Formula & Symmetry & Theory & Electrons per atom (filled shells, Y 4d) & Band centre from the Fermi level (filled shells, Y 4d) [eV] & Electrons per atom (filled shells, Fe 3d) & Band centre from the Fermi level (filled shells, Fe 3d) [eV] & Electrons per atom (filled shells, B 2p) & Band centre from the Fermi level (filled shells, B 2p) [eV] \\
\hline
B4C3Fe4Y3 & I4/mmm, #139 & r²SCAN & 1.9 & -3.36 & 6.7 & -2.37 & 2.6 & -4.13 \\